Simulation summary

HLE16 run on γ-bismuth stannate, (110) biaxial strain, ε = +2% (remark: doubtful) finished: directionally averaged hole effective mass (harmonic mean) = 4.337 m_0
DFT-LDA run on cubic MgHe₂TiF₆ in Fm3̄m (remark: doubtful) finished: directionally averaged hole effective mass (harmonic mean) = 2.892 m_0
SCAN+rVV10 run on LiHfNO in Pmmn (remark: doubtful) finished: directionally averaged hole effective mass (harmonic mean) = 0.417 m_0
GLLB-SC run on sphalerite-type cadmium selenide, +0.75% [111] uniaxial strain finished: directionally averaged hole effective mass (harmonic mean) = 0.235 m_0 [expt.: unstrained CdSe (P63mc): hole mass 0.6 m_e]
DFT (r2SCAN) run on monoclinic SrPt₄Sb₄P₂ in Cc (remark: doubtful: the gap is so narrow that the bands may be inverted) finished: directionally averaged hole effective mass (harmonic mean) = 0.285 m_0
BEEF-vdW run on rhombohedral LaZnPS in R3̄m (remark: doubtful: the gap is so narrow that the bands may be inverted) finished: directionally averaged hole effective mass (harmonic mean) = 0.680 m_0
DFT-LDA run on orthorhombic TiSnSe₄ in P222₁ (remark: doubtful) finished: directionally averaged hole effective mass (harmonic mean) = 1.611 m_0
DFT-LDA run on rhombohedral Ag₂InGaO₄ in R3̄m, 1:1 superlattice finished: directionally averaged hole effective mass (harmonic mean) = 0.748 m_0
DFT (r2SCAN) run on trigonal Li₂BaCaP₂ in P3̄m1 finished: directionally averaged hole effective mass (harmonic mean) = 0.277 m_0
rev-vdW-DF2 run on monoclinic PbBi₂Te₂Se₂ in P2/m, -1.5% [100] uniaxial strain (remark: doubtful: the gap is so narrow that the bands may be inverted) finished: directionally averaged hole effective mass (harmonic mean) = 0.131 m_0
rev-vdW-DF2 run on stibnite antimony trisulfide, strained +1.5% in shear between [001] and [010] finished: directionally averaged hole effective mass (harmonic mean) = 0.908 m_0, ΔE vs. the undeformed cell = 0.535 meV per atom, shear stress = 0.476 GPa
TASK run on orthorhombic GaBPAs in Pmm2 finished: directionally averaged hole effective mass (harmonic mean) = 0.211 m_0
DFT (r2SCAN) run on Ag2CO3 in P21/m, -1.5% uniaxial strain along [100] (remark: doubtful) finished: directionally averaged hole effective mass (harmonic mean) = 1.138 m_0
DFT (r2SCAN) run on monoclinic CsKAuP in P2₁/m (remark: doubtful) finished: directionally averaged hole effective mass (harmonic mean) = 2.235 m_0
DFT (PBEsol) run on tetragonal Mg₂AgAlSe₄ in I4̄2m (remark: doubtful) finished: directionally averaged hole effective mass (harmonic mean) = 0.544 m_0
rVV10 run on triclinic C₅H₈BrIN₂OSe in P1̄ (remark: doubtful) finished: directionally averaged hole effective mass (harmonic mean) = 3.684 m_0
rev-vdW-DF2 run on monoclinic HfSn₄S₈Se₂ in C2/m finished: directionally averaged hole effective mass (harmonic mean) = 0.457 m_0
DFT (PBEsol) run on monoclinic Ba₄PI₂Br₃ in Cm (remark: doubtful) finished: directionally averaged hole effective mass (harmonic mean) = 2.580 m_0
rVV10 run on orthorhombic PbH₃BrClF in Pnma finished: directionally averaged hole effective mass (harmonic mean) = 2.575 m_0, G_VRH = 3.46 GPa, Hill-averaged Young's modulus = 9.00 GPa, νH = 0.302
DFT (PBEsol) run on triclinic MnGe₂O₅ in P1̄ (remark: not the ground state; doubtful: the gap is so narrow that the bands may be inverted) finished: directionally averaged hole effective mass (harmonic mean) = 4.236 m_0
DFT-LDA run on HfPt2S2Se4 in C2/m (remark: doubtful: the gap is so narrow that the bands may be inverted) finished: directionally averaged hole effective mass (harmonic mean) = 0.383 m_0
DFT (PBEsol) run on Zn5SeTe4 in Cm, +1% uniaxial strain along [001] finished: directionally averaged hole effective mass (harmonic mean) = 0.189 m_0, ΔE vs. the undeformed cell = 0.625 meV per atom, uniaxial tensile stress (negative in compression) = 0.824 GPa
DFT (r2SCAN) run on orthorhombic Lu₂S₂Te in Immm finished: directionally averaged hole effective mass (harmonic mean) = 0.332 m_0
r2SCAN+rVV10 run on triclinic C₃H₆N₁₀O₃ in P1, under an applied pressure of 8 GPa finished: directionally averaged hole effective mass (harmonic mean) = 1.754 m_0
OFR2 run on RbBaBO3 in C2/m (remark: doubtful) finished: directionally averaged hole effective mass (harmonic mean) = 3.779 m_0
DFT (PBEsol) run on tetragonal Cu₂GaBS₄ in I4̄ finished: directionally averaged hole effective mass (harmonic mean) = 0.865 m_0, G_VRH = 48.42 GPa, Hill-averaged Young's modulus = 125.8 GPa, frequency of the highest optical mode at Γ in the computed cell = 610.1 cm^-1, excess enthalpy over a mechanical mixture of I4̄2d CuBS₂ and I4̄2d CuGaS₂ = 9.103 meV per atom, νH = 0.299
DFT (r2SCAN) run on monoclinic Bi₃SbV₄O₁₆ in P2, (100) biaxial strain, ε = +0.8% (remark: doubtful) finished: directionally averaged hole effective mass (harmonic mean) = 1.376 m_0
GLLB-SC run on trigonal CaZn₂O₃ in P3m1, under an applied pressure of 12 GPa (remark: doubtful) finished: directionally averaged hole effective mass (harmonic mean) = 1.265 m_0
DFT (r2SCAN) run on rhombohedral Y₃AlAs₄ in R3m finished: directionally averaged hole effective mass (harmonic mean) = 1.563 m_0
DFT (r2SCAN) run on orthorhombic ScInGaAl₂N₅ in C222₁ (remark: doubtful) finished: directionally averaged hole effective mass (harmonic mean) = 2.025 m_0
DFT (PBEsol) run on Sr3HfTiMnO9 in P3m1 (remark: doubtful) finished: directionally averaged hole effective mass (harmonic mean) = 2.922 m_0
WC run on trigonal Sr₂MgS₃ in P3̄m1 finished: directionally averaged hole effective mass (harmonic mean) = 0.498 m_0, G_VRH = 34.72 GPa, Hill-averaged Young's modulus = 87.01 GPa, C11 = 98.27 GPa, C12 = 37.77 GPa